Computed values

DFT (r2SCAN) gives MgGa2Se4 (magnesium gallium selenide) in P-42m, No. 111 a lowest zone-centre optic mode frequency (negative when imaginary) of 84.02 1/cm, an αV/3 (300 K) of 7.320 ppm/°C, a Grüneisen parameter at 300 K of 0.616, a constant-pressure heat capacity (Cp) at 300 K of 163.94 J/(mol K) and a 298.15 K entropy of 243.39 J/(mol K).
DFT (r2SCAN) gives Pt9ZnAl2 in P4/mmm, No. 123 a formation energy relative to the convex hull of 11 meV atom⁻¹, a cohesive energy of the solid of 5.58 eV/atom, a density of states at the Fermi level of 0.75 per eV per atom, a bare Sommerfeld coefficient of 21.1 mJ/(mol K²), a density of 17.61 g/cm3 and a formation energy E_f calculated with spin–orbit coupling (SOC) of -0.571 eV/atom.
PBEsol+DMFT gives Na2FeH4 in I4/mmm an electronic heat capacity coefficient of 23.716 mJ/(mol K²).
DFT (r2SCAN) predicts that RuCu3Zn4 in P4/mmm, No. 123 has a formation energy relative to the convex hull of 34 meV atom⁻¹, a cohesive energy of the solid of 3.07 eV/atom, a density of states at the Fermi level of 0.36 per eV per atom, a bare Sommerfeld coefficient of 6.88 mJ/(mol K²) and a density of 9.05 g/cm3.
r²SCAN+U, harmonic, at constant volume gives Mg3WO6 in R3, No. 146 a r2SCAN+U harmonic constant-volume heat capacity at 298 K of 182 J/(mol K).
Experiment gives LaPd2As2 (I4/mmm) a Sommerfeld coefficient of 5.55 mJ/(mol K²) (ThCr2Si2 type, collapsed tetragonal, specific heat). DFT (r2SCAN) predicts that LaPd2As2 in I4/mmm, No. 139 has a formation energy relative to the convex hull of 24 meV atom⁻¹, a cohesive energy of the solid of 4.56 eV/atom, a density of states at the Fermi level of 0.30 per eV per atom, a bare Sommerfeld coefficient of 3.55 mJ/(mol K²) and a density of 8.51 g/cm3.
PBEsol+DMFT predicts that Hf3TaFe4 in P4/mmm has an electronic heat capacity coefficient of 25.832 mJ/(mol K²).
DFT (r2SCAN) predicts that RbCd2F6 in P-31m, No. 162 has a formation energy relative to the convex hull of 92 meV atom⁻¹, a cohesive energy of the solid of 3.16 eV/atom, a density of states at the Fermi level of 0.50 per eV per atom, a bare Sommerfeld coefficient of 10.53 mJ/(mol K²) and a density of 4.03 g/cm3.
r²SCAN, harmonic, at constant volume gives Ba4Nb2O9 in P321, No. 150 an isochoric heat capacity at 298 K from r2SCAN harmonic lattice dynamics of 309 J/(mol K).
PBEsol+DMFT predicts that Nb3N in P-6m2, No. 187 has an electronic heat capacity coefficient of 7.888 mJ/(mol K²).
DFT (r2SCAN) gives Sr7Os4O19 in C2/m, No. 12 a CV at 50 K of 138 J/(mol K), a CV at 100 K of 306 J/(mol K), a CV at 200 K of 501 J/(mol K), a CV at 298 K of 600 J/(mol K), a CV at 600 K of 702 J/(mol K) and a CV at 1000 K of 732 J/(mol K).
DFT (r2SCAN) gives Pd4AuB in C2/c a formation energy relative to the convex hull of 0.0 meV atom⁻¹, a cohesive energy of the solid of 4.57 eV/atom, a density of states at the Fermi level of 0.30 per eV per atom, a bare Sommerfeld coefficient of 4.26 mJ/(mol K²), a density of 12.28 g/cm3 and a formation energy E_f calculated with spin–orbit coupling (SOC) of -0.231 eV/atom.
DFT (r2SCAN) gives SrRh2Ga2 in I4/mmm, No. 139 a formation energy relative to the convex hull of 0.0 meV atom⁻¹, a cohesive energy of the solid of 4.43 eV/atom, a density of states at the Fermi level of 0.26 per eV per atom, a bare Sommerfeld coefficient of 3.05 mJ/(mol K²) and a density of 7.47 g/cm3.
PBEsol+DMFT gives NbTa3Co7Cu in P3m1, No. 156 (+4.5% [1-100]/[0001] shear strain) an electronic heat capacity coefficient of 63.53 mJ/(mol K²).
DFT (r2SCAN) gives MgSnPBi in I212121, No. 24 a lowest zone-centre optic mode frequency (negative when imaginary) of 54.89 1/cm, an αV/3 (300 K) of 4.449 ppm/°C, a Grüneisen parameter at 300 K of 0.467, a constant-pressure heat capacity (Cp) at 300 K of 93.12 J/(mol K) and a 298.15 K entropy of 148.76 J/(mol K).
PBEsol+DMFT predicts that HgNi in Pm-3m, No. 221 (fixed AuNi cell) has an electronic heat capacity coefficient of 3.162 mJ/(mol K²).
PET-OMAD-S (machine-learned potential) predicts that HfZr2TiO8 in Cmm2 has a lowest zone-centre optic mode frequency (negative when imaginary) of 61.73 1/cm, an αV/3 (300 K) of 4.426 ppm/°C, a Grüneisen parameter at 300 K of 1.011, a constant-pressure heat capacity (Cp) at 300 K of 234.4 J/(mol K) and a 298.15 K entropy of 235.2 J/(mol K).
DFT (r2SCAN) predicts that Sr2Ag3Sn2 in C2/m, No. 12 has a formation energy relative to the convex hull of 89 meV atom⁻¹, a cohesive energy of the solid of 3.08 eV/atom, a density of states at the Fermi level of 0.24 per eV per atom, a bare Sommerfeld coefficient of 3.92 mJ/(mol K²), a density of 6.66 g/cm3 and a formation energy E_f calculated with spin–orbit coupling (SOC) of -0.406 eV/atom.
DFT (r2SCAN) predicts that Nb5N6 in P63/mcm, No. 193 has a specific heat capacity at 300 K of 0.377 J g⁻¹ K⁻¹ and an electronic contribution to the heat capacity of 2 J/(mol K).
DFT (r2SCAN) predicts that Ca2PtZn3Ga4 in P-4m2, No. 115 has a formation energy relative to the convex hull of 50 meV atom⁻¹, a cohesive energy of the solid of 3.07 eV/atom, a density of states at the Fermi level of 0.39 per eV per atom, a bare Sommerfeld coefficient of 9.1 mJ/(mol K²), a density of 6.65 g/cm3 and a formation energy E_f calculated with spin–orbit coupling (SOC) of -0.503 eV/atom.
DFT (r2SCAN) predicts that Ni2ZnAl in P4/mmm has a formation energy relative to the convex hull of 14 meV atom⁻¹, a cohesive energy of the solid of 4.05 eV/atom, a density of states at the Fermi level of 0.52 per eV per atom, a bare Sommerfeld coefficient of 4.84 mJ/(mol K²) and a density of 7.47 g/cm3.
r²SCAN+U gives NiPdF6 in R-3 a CV at 50 K of 24.0 J/(mol K), a CV at 100 K of 71.2 J/(mol K), a CV at 200 K of 132.0 J/(mol K), a CV at 298 K of 160.8 J/(mol K), a CV at 600 K of 188.0 J/(mol K) and a CV at 1000 K of 195.2 J/(mol K).
PBEsol+DMFT gives V2PdAsS4 in P312, No. 149 an electronic heat capacity coefficient of 10.936 mJ/(mol K²).
PBEsol+DMFT predicts that Pd3Te2 in Ibam, No. 72 has an electronic heat capacity coefficient of 6.340 mJ/(mol K²).
PBEsol+DMFT gives Co3Pd in Pmmn, No. 59 (fixed Co3Ni cell) an electronic heat capacity coefficient of 57.84 mJ/(mol K²).
DFT (r2SCAN) gives ScZr2Ni4Ge2Si2 in Immm, No. 71 a formation energy relative to the convex hull of 2 meV atom⁻¹, a cohesive energy of the solid of 5.50 eV/atom, a density of states at the Fermi level of 0.57 per eV per atom, a bare Sommerfeld coefficient of 14.7 mJ/(mol K²) and a density of 6.89 g/cm3.
DFT (r2SCAN) predicts that CaAsP in Pm, No. 6 has a CV at 50 K of 18.0 J/(mol K), a CV at 100 K of 43.2 J/(mol K), a CV at 200 K of 63.3 J/(mol K), a CV at 298 K of 69.3 J/(mol K), a CV at 600 K of 73.2 J/(mol K) and a CV at 1000 K of 74.4 J/(mol K).
DFT (r2SCAN) gives Fe5Ni3 in Fmmm, No. 69 a formation energy relative to the convex hull of 54 meV atom⁻¹, a cohesive energy of the solid of 4.69 eV/atom, a density of states at the Fermi level of 0.64 per eV per atom, a bare Sommerfeld coefficient of 12.00 mJ/(mol K²) and a density of 8.29 g/cm3.
DFT (PBEsol) predicts that ScRh3C in Pm-3m, No. 221 has a lowest zone-centre optic mode frequency (negative when imaginary) of 133.9 1/cm, an αV/3 (300 K) of 7.363 ppm/°C, a Grüneisen parameter at 300 K of 1.950, a constant-pressure heat capacity (Cp) at 300 K of 109.90 J/(mol K) and a 298.15 K entropy of 143.60 J/(mol K).
DFT (r2SCAN) predicts that BaRuIrB2 in I-4m2 has a formation energy relative to the convex hull of 0.0 meV atom⁻¹, a cohesive energy of the solid of 6.08 eV/atom, a density of states at the Fermi level of 0.52 per eV per atom, a bare Sommerfeld coefficient of 6.10 mJ/(mol K²), a density of 8.34 g/cm3 and a formation energy E_f calculated with spin–orbit coupling (SOC) of -0.503 eV/atom.
DFT (r2SCAN) predicts that Rh13Ir3 in Amm2 has a formation energy relative to the convex hull of 54 meV atom⁻¹, a cohesive energy of the solid of 5.72 eV/atom, a density of states at the Fermi level of 1.40 per eV per atom, a bare Sommerfeld coefficient of 52.6 mJ/(mol K²), a density of 14.34 g/cm3 and a formation energy E_f calculated with spin–orbit coupling (SOC) of 0.031 eV/atom.
r²SCAN, harmonic predicts that CsAuTe in Pmma, No. 51 has a ratio of upper to lower edge energy of the lowest-energy phonon gap with the r2SCAN meta-GGA (taken as 1 if gapless) of 1.42, an E_ZPE (r2SCAN) of 13.1 meV atom⁻¹ and a vibrational entropy S_vib at 298 K (r2SCAN) of 173.7 J/(mol K).